| formula | symmetry | system | functional | result | experimental value |
|---|---|---|---|---|---|
| yttrium fluorosulfide | Pnma, #62 | -2% biaxial strain in the (001) plane | HSE06+BSE | binding energy of the lowest direct exciton 0.726 eV; energy of the lowest bright exciton 3.767 eV; refractive index at 589 nm with excitons 2.349 | - |
| monoclinic Sn2SeSO10 | No. 5 | at 3 gigapascals | HSE06+BSE | binding energy of the lowest direct exciton 0.908 eV; refractive index at 589 nm with excitons 1.823 | - |
| Li$_2$TeF$_6$ | P$\bar{3}$1m, #162 | P-31m order with 67% unlike pairs | HSE06+BSE | binding energy of the lowest direct exciton 1.597 eV; energy of the lowest bright exciton 4.012 eV; refractive index at 589 nm with excitons 1.768 | - |
| gamma-lead tetragermanate | - | +3.6% uniaxial strain along [100] | G0W0+BSE | binding energy of the lowest direct exciton 0.817 eV | - |
| ZnH$_{12}$TeO$_9$ | R3, #146 | at 3 GPa | HSE06+BSE | binding energy of the lowest direct exciton 1.861 eV; energy of the lowest bright exciton 4.072 eV; refractive index at 589 nm with excitons 1.731 | - |
| carbon disulfide | Cmce, #64 | - | HSE06+BSE | binding energy of the lowest direct exciton 2.966 eV; energy of the lowest bright exciton 3.391 eV | - |
| C$_2$H$_6$Zn | P2$_1$/c, #14 | at 2 GPa | HSE06+BSE | binding energy of the lowest direct exciton 1.072 eV; energy of the lowest bright exciton 4.935 eV; refractive index at 589 nm with excitons 1.971 | - |
| Cs3InF6 | I4/mmm | on the lattice of Cs3TlF6 | HSE06+BSE | binding energy of the lowest direct exciton 1.878 eV; energy of the lowest bright exciton 5.605 eV; onset of strong absorption (10 per μm) 5.441 eV; reflectance at 589 nm 4.563 %; refractive index at 589 nm 1.543 | - |
| Li$_5$HF$_4$ | R$\bar{3}$m, #166 | +3% biaxial strain in the (0001) plane, other dimensions held | HSE06+BSE | binding energy of the lowest direct exciton 1.817 eV; energy of the lowest bright exciton 5.060 eV; refractive index at 589 nm with excitons 1.597 | - |
| MgLiNaCl$_4$ | P2/m, #10 | - | HSE06+BSE | binding energy of the lowest direct exciton 0.763 eV; energy of the lowest bright exciton 6.136 eV; refractive index at 589 nm with excitons 1.782 | - |
| C$_{14}$H$_{10}$N$_4$O$_4$ | P$\bar{1}$, #2 | at 0.5 GPa | HSE06+BSE | binding energy of the lowest direct exciton 2.923 eV | - |
| SrO2 | C2/c | -2.25% biaxial strain in the (001) plane, other dimensions held | HSE06+BSE | binding energy of the lowest direct exciton 2.451 eV; energy of the lowest bright exciton 4.824 eV; refractive index at 589 nm with excitons 1.847 | - |
| Nb$_2$SrBa$_3$O$_9$ | P$\bar{3}$m1, #164 | -1.5% biaxial strain in the (10-10) plane | HSE06+BSE | binding energy of the lowest direct exciton 0.722 eV; energy of the lowest bright exciton 4.028 eV; refractive index at 589 nm with excitons 2.200 | - |
| C$_6$H$_3$F$_3$ | C2/c, #15 | at 3 GPa | HSE06+BSE | binding energy of the lowest direct exciton 2.205 eV; energy of the lowest bright exciton 4.054 eV; refractive index at 589 nm with excitons 1.811 | - |
| beryllium oxide | P4$_2$/mnm, #136 | +1% uniaxial strain along [110] | HSE06+BSE | binding energy of the lowest direct exciton 0.734 eV; refractive index at 589 nm with excitons 1.754 | unstrained BeO (phase not stated): refractive index = 1.73 (at 589 nm, mean index); unstrained BeO (wurtzite, P63mc): exciton binding energy = 175 meV |
| Li2CsCl3 | Immm | on the lattice of Li2TlCl3 | HSE06+BSE | binding energy of the lowest direct exciton 0.861 eV; energy of the lowest bright exciton 6.148 eV; refractive index at 589 nm with excitons 1.760 | - |
| HfK$_2$Cl$_2$I$_4$ | C2/m, #12 | -1.2% uniaxial strain along [001] | G0W0+BSE | binding energy of the lowest direct exciton 0.980 eV; energy of the lowest bright exciton 3.553 eV; refractive index at 589 nm with excitons 1.982 | - |
| ScC3O6H3 | R3m | on the lattice of YC3O6H3 | HSE06+BSE | binding energy of the lowest direct exciton 1.479 eV; energy of the lowest bright exciton 4.036 eV; refractive index at 589 nm with excitons 1.909 | - |
| RbCsSbF$_5$ | Amm2, #38 | +1.6% biaxial strain in the (100) plane | HSE06+BSE | binding energy of the lowest direct exciton 1.587 eV; energy of the lowest bright exciton 4.564 eV; refractive index at 589 nm with excitons 1.655 | - |
| SnZrSr$_2$O$_6$ | Fm$\bar{3}$m, #225 | - | HSE06+BSE | binding energy of the lowest direct exciton 0.677 eV; refractive index at 589 nm with excitons 2.049 | - |
| YRbSe$_2$ | R$\bar{3}$m, #166 | - | HSE06+BSE | binding energy of the lowest direct exciton 0.454 eV; energy of the lowest bright exciton 3.174 eV; refractive index at 589 nm with excitons 2.600 | - |
| CaGe2P2 | R-3m | sheet, 1 layer | HSE06+BSE | binding energy of the lowest direct exciton 0.369 eV | - |
| β-cristobalite AlPO4 | F-43m | - | G0W0+BSE | binding energy of the lowest direct exciton 1.586 eV; refractive index at 589 nm with excitons 1.440 | AlPO4 (cristobalite type): refractive index = 1.465 (at 589 nm) |
| VLiF$_6$ | C2/m, #12 | - | HSE06+BSE | binding energy of the lowest direct exciton 3.541 eV; energy of the lowest bright exciton 2.813 eV | - |